- ZnCdS2 in P-4m2, no. 115: MACE-MPA-0 (machine-learned potential) cell volume 92.16 Å³, number of formula units Z 1
- inverse perovskite Sr3GeO in Pnma, no. 62: DFT (PBEsol) volume of the unit cell 504.4 Å³, number of atoms in the cell 20
- MgGaGeN3 in P21, no. 4: HSE06 hybrid DFT unit cell volume (Z = 2) 139.2 Å³
- Sr2Ag8ZnHg in P-6m2, no. 187: DFT (PBEsol) volume of the conventional unit cell 251.6 Å³, number of formula units Z 1, volume per atom 20.97 Å³
- WVRe2Te8 in Imm2: r2SCAN+rVV10 conventional cell volume (24 atoms) 615.7 Å³
- LaMg2Ru in Cmcm: r2SCAN meta-GGA cell volume V 370.9 Å³, number of atoms in the cell 16
- Lu2ScNi2 in R-3, no. 148: r2SCAN meta-GGA volume of the conventional unit cell (hexagonal axes, Z = 9) 884.2 Å³, volume per atom 19.65 Å³
- Na3Li2Co3N3 in P-62m, no. 189: r2SCAN meta-GGA unit-cell volume (11 atoms) 156.9 Å³